Computed values

With r²SCAN+rVV10, we obtain for the Ti(10$\bar{1}$0) [P6$_3$/mmc]/NaBiO$_3$(0001) [R$\bar{3}$] interface (remark: this method failed a lab check: work of separation) a work of separation of 7.59 J/m².
Calculations on Co$_3$Te$_8$ [R$\bar{3}$, no. 148] with Meep, on r²SCAN+rVV10 yield a wire-grid extinction ratio at 365 nm of 36.0 dB and a wire-grid transmittance at 365 nm of 66 %.
With HSE06 hybrid DFT, we obtain for C$_{15}$H$_{21}$BrO [P2$_1$, no. 4] a calculated band gap of 5.49 eV.
Calculations on Al on Si's site in AgCuCdSiS4 [I-4] with r²SCAN with HSE06 band edges yield a transition level above valence band (0/-1) of 0.17 eV and a transition level below conduction band (0/-1) of 1.95 eV.
With HSE06 hybrid DFT, we obtain for TlPdPS$_4$ [I4/mcm, no. 140] a calculated band gap of 1.94 eV.
With r2SCAN meta-GGA, we obtain for the (1 0 $\bar{1}$) surface of Bi$_2$S$_6$O$_{21}$ [P$\bar{1}$, no. 2] (O termination above O (out of S$_2$O$_2$), O, O, S$_2$O (out of S$_2$O$_2$) and 2 O, from the bulk band edges) a surface ionization energy of 8.85 eV.
With r²SCAN+rVV10, we obtain for the BeO(11$\bar{2}$0) [P6$_3$mc]/Ag$_2$SiO$_3$(001) [P2$_1$2$_1$2$_1$] interface a work of separation of 1.07 J/m², a shortest distance across of 1.57 Å and an interface dipole of 0.789 eV.
With r²SCAN+rVV10, we obtain for Cs$_4$Tc$_6$Se$_{13}$ [C2/c, no. 15] a calculated band gap of 1.09 eV.
With r2SCAN meta-GGA, we obtain for I substituting for Se (site 1 of 3) in ZrSn4S7Se3 [P3m1] (1 in 9) (remark: doubtful) a net spin moment of the cell of 0.341 μB and a largest spin moment on one atom of 0.032 μB.
Calculations on the point defect Y$_{Hf}$ in Y$_4$Hf$_3$O$_{12}$ [P$\bar{1}$, no. 2] (2i site at (0.11, 0.14, 0.91), under the growth conditions most favorable for the defect) with r²SCAN with HSE06 band edges yield a formation energy with Fermi level at valence band top (charge 0) of 1.15 eV and a formation energy with Fermi level at valence band top (charge -1) of 2.29 eV.
Calculations on NiPSe$_4$ [C2/m, no. 12] with r²SCAN+rVV10 yield an interband ε2 (3 eV) of 14 and an interband ε2 (5 eV) of 9.4.
With r2SCAN meta-GGA, we obtain for Ti4Nb3Al9 [P4/mmm] a unscreened plasma energy of free electrons of 3.16 eV, a least unscreened plasma energy over polarisations of 3.07 eV, a lowest plasmon of 17.11 eV, a plasmonic quality −ε1/ε2 at 633 nm of 0.10, a sunlight absorbed by an opaque piece of 39 % and a daylight through a 10 nm film of 23 %.